Computed values

| crystal | symmetry | functional | cell volume V [Å³] | number of formula units Z |
|---|---|---|---|---|
| orthorhombic CsRbNa4As2 | Pmm2, no. 25 | WC | 258.7 | 1 |